Computed values

crystal & space group & system & expt. & functional & result \\
\hline
GaCrSe3 & Pnma & - & - & DFT (r2SCAN) & vibrational entropy (50 K) 18.5 J/(mol K); vibrational entropy (100 K) 56.5 J/(mol K); vibrational entropy (200 K) 122.0 J/(mol K); vibrational entropy (298 K) 167.0 J/(mol K); vibrational entropy (600 K) 251.0 J/(mol K); vibrational entropy (1000 K) 314.0 J/(mol K) \\
CaMgRh2Ge2 & P-3m1 & - & - & PBEsol+DMFT & electronic heat capacity coefficient γ 7.764 mJ/(mol K²) \\
ZrTi2Ni2Pd2As4 & Pm & - & - & DFT (r2SCAN) & energy above hull 42 meV/atom; cohesive energy 4.78 eV/atom; states at Fermi level 0.24 per eV per atom; unenhanced Sommerfeld coefficient 6.2 mJ/(mol K²); density 7.64 g/cm³ \\
Mo2GaC MAX phase & P63/mmc & - & - & DFT (r2SCAN) & isochoric heat capacity (50 K) 18.4 J/(mol K); isochoric heat capacity (100 K) 47.6 J/(mol K); isochoric heat capacity (200 K) 72.8 J/(mol K); isochoric heat capacity (298 K) 84.0 J/(mol K); isochoric heat capacity (600 K) 94.8 J/(mol K); isochoric heat capacity (1000 K) 98.0 J/(mol K) \\
MgIr₃Si₇ & R-3c & - & - & DFT (r2SCAN) & vibrational entropy (50 K) 15 J/(mol K); vibrational entropy (100 K) 68 J/(mol K); vibrational entropy (200 K) 182 J/(mol K); vibrational entropy (298 K) 271 J/(mol K); vibrational entropy (600 K) 449 J/(mol K); vibrational entropy (1000 K) 586 J/(mol K) \\
TaRhIr & P6₃/mmc & - & - & DFT (r2SCAN) & energy above hull 82 meV/atom; cohesive energy 7.44 eV/atom; states at Fermi level 0.65 per eV per atom; unenhanced Sommerfeld coefficient 4.59 mJ/(mol K²); density 17.36 g/cm³; formation energy with spin-orbit coupling -0.601 eV/atom \\
Mn₃ZnGa₂ & P4/mmm & - & - & DFT (r2SCAN) & cohesive energy 2.98 eV/atom; states at Fermi level 0.47 per eV per atom; unenhanced Sommerfeld coefficient 6.60 mJ/(mol K²); density 7.26 g/cm³ \\
La₄W₃N₁₀ & I4/mmm & - & - & DFT (r2SCAN) & energy above hull 63 meV/atom; cohesive energy 6.38 eV/atom; states at Fermi level 0.18 per eV per atom; unenhanced Sommerfeld coefficient 7.3 mJ/(mol K²); density 9.06 g/cm³; formation energy with spin-orbit coupling -1.227 eV/atom \\
LaB2C & Pbam & - & - & DFT (r2SCAN) & energy above hull 77 meV/atom; cohesive energy 6.45 eV/atom; states at Fermi level 0.20 per eV per atom; unenhanced Sommerfeld coefficient 1.92 mJ/(mol K²); density 5.81 g/cm³ \\
TiNb3Ge2C2 & P3m1 & - & - & DFT (r2SCAN) & energy above hull 25 meV/atom; cohesive energy 6.53 eV/atom; states at Fermi level 0.51 per eV per atom; unenhanced Sommerfeld coefficient 9.60 mJ/(mol K²); density 7.30 g/cm³ \\
ZrNbGa₂Sb₂ & P4mm & - & - & PBEsol+DMFT & electronic heat capacity coefficient γ 8.610 mJ/(mol K²) \\
FeSi & R-3m & - & FeSi (P213): linear thermal expansion coefficient = 13 10⁻⁶/K (298 K), heat capacity = 11.4 cal/(mol K) (298 K), standard entropy = 11 cal/(mol K) (298 K) & PET-OMAD-S (machine-learned potential) & mean linear thermal expansion coefficient at 300 K 10.02 10⁻⁶/K; mean Grüneisen parameter at 300 K 2.097; heat capacity at constant pressure at 300 K 43.06 J/(mol K); entropy at 298.15 K 39.90 J/(mol K) \\
Hf₂NiSn₃ & R-3m & - & - & PBEsol+DMFT & electronic heat capacity coefficient γ 7.164 mJ/(mol K²) \\
Ag₇Au₅ & Pmm2 & - & - & DFT (r2SCAN) & energy above hull 23 meV/atom; cohesive energy 3.15 eV/atom; states at Fermi level 0.26 per eV per atom; unenhanced Sommerfeld coefficient 7.4 mJ/(mol K²); density 13.87 g/cm³; formation energy with spin-orbit coupling -0.049 eV/atom \\
B11 TiAu & P4/nmm & - & - & PET-OMAD-S (machine-learned potential) & lowest optical phonon at the zone centre (negative if imaginary) 106.4 cm⁻¹; mean linear thermal expansion coefficient at 300 K 10.16 10⁻⁶/K; mean Grüneisen parameter at 300 K 1.919; heat capacity at constant pressure at 300 K 47.74 J/(mol K); entropy at 298.15 K 69.58 J/(mol K) \\
CoPt₃Si₈ & Pm-3m & - & - & DFT (r2SCAN) & mean linear thermal expansion coefficient at 300 K 7.903 10⁻⁶/K; mean Grüneisen parameter at 300 K 1.740; heat capacity at constant pressure at 300 K 264.6 J/(mol K); entropy at 298.15 K 292.1 J/(mol K) \\
Ca₃Ir₄Ge₄ & I-43m & - & - & DFT (r2SCAN) & isochoric heat capacity (50 K) 92 J/(mol K); isochoric heat capacity (100 K) 184 J/(mol K); isochoric heat capacity (200 K) 243 J/(mol K); isochoric heat capacity (298 K) 260 J/(mol K); isochoric heat capacity (600 K) 271 J/(mol K); isochoric heat capacity (1000 K) 273 J/(mol K) \\
Pd2Ni & I4/mmm & +1% uniaxial strain along [001] & - & PBEsol+DMFT & electronic heat capacity coefficient γ 32.43 mJ/(mol K²) \\
Ba₃Rh₄Cu₂ & C2/m & - & - & DFT (r2SCAN) & energy above hull 8 meV/atom; cohesive energy 4.12 eV/atom; states at Fermi level 0.54 per eV per atom; unenhanced Sommerfeld coefficient 11.52 mJ/(mol K²); density 7.55 g/cm³ \\
Ti₄Ir₂Cu₃ & P-3m1 & - & - & DFT (r2SCAN) & energy above hull 67 meV/atom; cohesive energy 5.42 eV/atom; states at Fermi level 0.40 per eV per atom; unenhanced Sommerfeld coefficient 8.55 mJ/(mol K²); density 9.80 g/cm³; formation energy with spin-orbit coupling -0.456 eV/atom \\
HgAl2S4 & Fd-3m & - & - & DFT (r2SCAN) & isochoric heat capacity (50 K) 32.2 J/(mol K); isochoric heat capacity (100 K) 77.7 J/(mol K); isochoric heat capacity (200 K) 133.7 J/(mol K); isochoric heat capacity (298 K) 153.3 J/(mol K); isochoric heat capacity (600 K) 168.7 J/(mol K); isochoric heat capacity (1000 K) 172.2 J/(mol K) \\
YCo₂Al₈ & Pbam & - & - & DFT (r2SCAN) & energy above hull 0.0 meV/atom; cohesive energy 4.28 eV/atom; states at Fermi level 0.35 per eV per atom; unenhanced Sommerfeld coefficient 9.1 mJ/(mol K²); density 4.06 g/cm³ \\
YVSe₄ & P-1 & - & - & r2SCAN+rVV10 & isochoric heat capacity (50 K) 57.6 J/(mol K); isochoric heat capacity (100 K) 99.6 J/(mol K); isochoric heat capacity (200 K) 129.6 J/(mol K); isochoric heat capacity (298 K) 139.2 J/(mol K); isochoric heat capacity (600 K) 147.0 J/(mol K); isochoric heat capacity (1000 K) 148.8 J/(mol K) \\
CaY₂ & P-3m1 & - & - & DFT (r2SCAN) & energy above hull 74 meV/atom; cohesive energy 3.37 eV/atom; states at Fermi level 0.60 per eV per atom; unenhanced Sommerfeld coefficient 4.26 mJ/(mol K²); density 3.34 g/cm³ \\
Ti₆Al₂C & Fm-3m & - & - & PBEsol+DMFT & electronic heat capacity coefficient γ 67.770 mJ/(mol K²) \\
Y₂In & P-62m & - & - & DFT (r2SCAN) & energy above hull 11 meV/atom; cohesive energy 4.03 eV/atom; states at Fermi level 0.63 per eV per atom; unenhanced Sommerfeld coefficient 4.47 mJ/(mol K²); density 5.47 g/cm³ \\
Cu3Au-type VPt₃ & - & - & - & DFT (r2SCAN) & isochoric heat capacity (50 K) 34.0 J/(mol K); isochoric heat capacity (100 K) 70.4 J/(mol K); isochoric heat capacity (200 K) 90.8 J/(mol K); isochoric heat capacity (298 K) 95.6 J/(mol K); isochoric heat capacity (600 K) 98.8 J/(mol K); isochoric heat capacity (1000 K) 99.2 J/(mol K) \\
Ta2FeZn3 & R-3m & on the lattice of Zr2FeZn3 & - & PBEsol+DMFT & electronic heat capacity coefficient γ 44.406 mJ/(mol K²) \\
FeNi₂Pt₆ & P4₂/mnm & - & - & DFT (r2SCAN) & energy above hull 12 meV/atom; cohesive energy 5.55 eV/atom; states at Fermi level 0.60 per eV per atom; unenhanced Sommerfeld coefficient 12.69 mJ/(mol K²); density 17.65 g/cm³; formation energy with spin-orbit coupling -0.197 eV/atom \\
Ta₄B₃ & Cmcm & - & - & PET-MAD, harmonic, on a structure that the potential relaxed and DFT didn't & ratio of the lowest phonon gap's upper edge to its lower (1 if there is no gap) by a learned potential 2.23; zero-point energy by a learned potential 62.0 meV per atom; vibrational entropy at 298 K by a learned potential 153.3 J/(mol K) \\
Nb5Sb & Cmmm & - & - & DFT (r2SCAN) & energy above hull 80 meV/atom; cohesive energy 5.95 eV/atom; states at Fermi level 0.79 per eV per atom; unenhanced Sommerfeld coefficient 11.16 mJ/(mol K²); density 8.78 g/cm³; formation energy with spin-orbit coupling -0.163 eV/atom \\
Cd2TeSe & P3m1 & - & - & r2SCAN+rVV10 & isochoric heat capacity (50 K) 49.2 J/(mol K); isochoric heat capacity (100 K) 78.8 J/(mol K); isochoric heat capacity (200 K) 93.6 J/(mol K); isochoric heat capacity (298 K) 96.8 J/(mol K); isochoric heat capacity (600 K) 99.2 J/(mol K); isochoric heat capacity (1000 K) 99.6 J/(mol K) \\